DFT results

crystal & symmetry & system & method & remark & result \\
\hline
cesium rubidium silver antimonide (Cs$_{2}$RbAg$_{3}$Sb$_{2}$) & R-3m, rhombohedral & - & DFT (r2SCAN) & - & ΔE$_{f}$ -0.41 eV atom⁻¹ \\
Ag$_{2}$GeO$_{3}$ & Pmmn, orthorhombic & (1 0 0) facet, 7.6-Å-thick slab & DFT (PBE) & doubtful & electronic density of states near the Fermi level (within about 0.2 eV) 0.139 states/eV per atom \\